Ag₆VCl₈ (space group Fm-3m) / r2SCAN+rVV10 (remark: the magnetic order is undecided) / magnetic moment: 0.00 μB/formula unit
Y₆Ir₅ (space group Immm) / r2SCAN+rVV10 / magnetic moment: 0.00 μB/formula unit
Ca₂NH (space group Fd-3m) / DFT-r2SCAN / magnetic moment: 0.00 μB/formula unit
TlVI₃ (space group C2/c) / r2SCAN+U+rVV10 / magnetic moment: 0.00 μB/formula unit
Ba₂Sc₂O₅ (space group C2/m) / DFT-r2SCAN / magnetic moment: 0.00 μB/formula unit
Sc₅Ga₂Sb (space group I4/mcm) / r2SCAN+rVV10 / magnetic moment: 2.04 μB/formula unit
EuCo₂P₂ (space group I4/mmm) / LDA (VWN) / magnetic moment: 7.88 μB/formula unit
SnMoO5 (space group P21/c) / r2SCAN+rVV10 / magnetic moment: 0.00 μB/formula unit
Y3Rh2In3 (space group P-62m) / DFT-r2SCAN / magnetic moment: 0.00 μB/formula unit
W3MoTe12O48 (space group P-1) / r2SCANh / magnetic moment: 0.00 μB/formula unit
Ti₃Co₂Cu (space group P-3m1) / DFT-PBEsol (remark: another spin order may be lower) / magnetic moment: 0.80 μB/formula unit
Mn2SiSe4 (space group I-42m) / DD-r2SCANH / magnetic moment: 0.00 μB/formula unit
Mo₄RuOsSi₂ (space group P4mm) / DFT-PBEsol / magnetic moment: 0.00 μB/formula unit
KYO₂ (space group R-3m) / r2SCAN+rVV10 / magnetic moment: 0.00 μB/formula unit
Ba₅Ni₂Bi (space group I4/mcm) / DFT-r2SCAN / magnetic moment: 0.00 μB/formula unit
Ge₂O₃Te (space group Ima2) / DFT-r2SCAN / magnetic moment: 0.00 μB/formula unit
NaSbTe₂ (space group C2/c) / r2SCAN+rVV10 / magnetic moment: 0.00 μB/formula unit
Hg₅As₂I₄ (space group I-4) / r2SCAN+rVV10 / magnetic moment: 0.00 μB/formula unit
Sc₆RhTe₂ (space group P-62m) / DFT-r2SCAN / magnetic moment: 1.0 μB/formula unit
Ca₈Ti₈Te₇SO₄₈ (space group P312) / r2SCANh / magnetic moment: 0.00 μB/formula unit
Li6Zr4S11 (space group C2/m) / DFT-r2SCAN / magnetic moment: 0.00 μB/formula unit
Ca₂CuIn (space group Cmcm) / DFT-r2SCAN / magnetic moment: 0.00 μB/formula unit
Rb₂Hg₃Br₈ (space group Cm) / r2SCAN+rVV10 / magnetic moment: 0.00 μB/formula unit
Ca₇La₁₆BeSn₈O₄₈ (space group R3) / DFT-HSE06 / magnetic moment: 0.00 μB/formula unit
CsNb₃O₈ (space group Pmmn) / DFT-HSE06 / magnetic moment: 0.00 μB/formula unit
Zr₃GaO (space group Cmcm) / DFT (LDA) / magnetic moment: 0.00 μB/formula unit
CrNiAs (space group P-62m) / DFT (LDA) / magnetic moment: 2.92 μB/formula unit
Cu2GaTe2I (space group I-4m2) / r2SCANh / magnetic moment: 0.00 μB/formula unit
Cd(OH)2 (space group Fdd2) / r2SCAN+D4 / magnetic moment: 0.00 μB/formula unit
C2H2Cl2 (space group P21/c) / rev-vdW-DF2 / magnetic moment: 0.00 μB/formula unit
V3IrNi3Si5 (space group R3m) / DFT-PBEsol (remark: another spin order may be lower) / magnetic moment: 1.0 μB/formula unit
Zr₄Si₃As₄Te (space group Pmm2) / DFT-r2SCAN / magnetic moment: 0.00 μB/formula unit